DFT results

HSE run on monoclinic In2PbBi2 (space group C2/m) finished: unit cell volume = 599.2 Å³, number of formula units Z = 4
MS0 run on trigonal LuIn2GaN4 (space group P3m1) finished: conventional cell volume = 118.7 Å³, number of atoms in the cell = 8, volume per atom = 14.84 Å³
rev-vdW-DF2 run on monoclinic Sn2Ge2AsS2Cl (space group Pm) finished: cell volume (Z = 1) = 194.3 Å³
rVV10 run on trigonal Zr3S4Te2 (space group P-3m1) finished: cell volume V = 232.1 Å³, number of formula units Z = 1, volume per atom = 25.79 Å³
HSE run on tetragonal La4Al2O (space group I4/mmm) finished: volume of the conventional unit cell (14 atoms) = 403.8 Å³
PET-OMat-S (machine-learned potential) run on tetragonal HfCo6Sn (space group P4/mmm) finished: unit cell volume (8 atoms) = 103.4 Å³
GGA-PBEsol run on orthorhombic VFe2SnPb2 (space group Amm2) finished: conventional cell volume (Z = 2) = 228.4 Å³
r²SCAN run on Eu2FeN2H2 (space group I4/mmm) finished: unit cell volume = 163.8 Å³, number of atoms in the cell = 14, volume per atom = 11.70 Å³
r2SCAN+D3(BJ) run on triclinic NS2O (space group P-1) finished: volume of the conventional unit cell (Z = 4) = 294.5 Å³
HSE run on orthorhombic Ac2SiO4Se (space group Pbcm) finished: unit-cell volume (32 atoms) = 561.0 Å³, volume per atom = 17.53 Å³
GGA-PBEsol run on GeSnC (space group I-4m2) finished: cell volume V = 220.6 Å³, number of formula units Z = 4, volume per atom = 18.38 Å³
GGA-PBEsol run on trigonal RbScGeBr6 (space group P312) finished: unit cell volume (Z = 1) = 321.0 Å³
r²SCAN run on orthorhombic Ta2Nb3B6 (space group Cmmm) finished: cell volume = 236.3 Å³, number of formula units Z = 2
r²SCAN run on trigonal Ba2Sr3BiCuTi5O18 (space group P3) finished: cell volume = 369.9 Å³, number of formula units Z = 1
r2SCAN+rVV10 run on cubic KAsF6 (potassium hexafluoroarsenate) (space group F-43m) finished: unit cell volume = 513.3 Å³, number of atoms in the cell = 32
r2SCAN+U run on V5W(PO4)6 (space group P1) finished: conventional cell volume (Z = 1) = 443.2 Å³
r²SCAN run on Rh2CoGa (space group I4/mmm) finished: volume of the conventional unit cell (16 atoms) = 211.0 Å³, volume per atom = 13.19 Å³
r2SCAN+rVV10 run on monoclinic C12H10CdN2O8 (space group P2/c) finished: unit cell volume = 637.6 Å³, number of formula units Z = 2, volume per atom = 9.660 Å³
r²SCAN run on monoclinic Mg2Zn2SeTe3 (space group Cm) finished: volume of the unit cell = 469.6 Å³, number of formula units Z = 2
r²SCAN run on monoclinic AlInBi4Se8 (space group P2/m) finished: volume of the conventional unit cell (14 atoms) = 386.0 Å³
r2SCAN+D4 run on tetragonal BaCa5Ga2O2 (space group I4/mmm) finished: unit cell volume (20 atoms) = 461.7 Å³
r²SCAN run on ScZr6N8 (space group Fm-3m) finished: unit cell volume = 748.2 Å³, number of atoms in the cell = 60
r²SCAN run on tetragonal Na2Mg5InSn2 (space group I4/mmm) finished: unit cell volume = 516.2 Å³, number of formula units Z = 2
PET-OMat-S (machine-learned potential) run on hexagonal PtPdGe (space group P-62m) finished: cell volume = 141.9 Å³, number of formula units Z = 3
PBE+U run on K2Co3PdO6 (space group C2/m) finished: volume of the unit cell = 398.2 Å³, number of formula units Z = 2
r²SCAN run on tetragonal HfRuTiSi2 (space group I-4m2) finished: cell volume = 157.4 Å³, number of atoms in the cell = 10
r²SCAN run on trigonal TlSi15As (space group P3m1) finished: unit cell volume (Z = 1) = 365.2 Å³
HSE run on tetragonal GaGe2Sb (space group I-42d) finished: volume of the unit cell (Z = 4) = 418.4 Å³
r²SCAN run on tetragonal Ta5Sn2Ge (space group I4/mcm) finished: unit cell volume = 578.2 Å³, number of formula units Z = 4
r²SCAN run on Ca3Mg2Pt3 (space group P63/mcm) finished: unit-cell volume (16 atoms) = 347.8 Å³
SevenNet-0 (machine-learned potential) run on monoclinic Ga3Al2NP4 (space group Cm) finished: cell volume = 378.5 Å³, number of formula units Z = 2, volume per atom = 18.92 Å³
r2SCAN+rVV10 run on trigonal Ni2CoAl3 (space group P3m1) finished: volume of the unit cell = 74.94 Å³, number of formula units Z = 1, volume per atom = 12.49 Å³